Computed values

Within r2SCAN+rVV10, monoclinic Hg2Cr2TaSe6 in C2/m, no. 12 is found to have a volume of 24.4 Å³/atom. Within DFT-r2SCAN, rhombohedral Tl6PuO12 in R-3, no. 148 is found to have a plasma frequency of 1.89 eV, a rms Fermi velocity of 4.85 ×10⁵ m/s, a resistivity times mean free path of 68.2 ×10⁻¹⁶ Ω m², a lowest plasma frequency of 1.60 eV, a highest plasma frequency of 2.02 eV and a resistivity times mean free path along best axis of 62.1 ×10⁻¹⁶ Ω m². Within r2SCAN+rVV10, rhombohedral In2ZrCl6 in R-3, no. 148 (cell parameters taken from In2ZrBr6) (remark: doubtful: the result may have an error that comes from the set-up or the analysis) is found to have an electron effective mass of 2.45 m_e. cubic NiCuTe in F-43m, no. 216 (under an applied pressure of 15 GPa) was studied in LDA+SOC, where its density of states within about 0.2 eV of the Fermi level equals 0.445 states/eV per atom and its mean Fermi velocity equals 6.698 10⁵ m/s.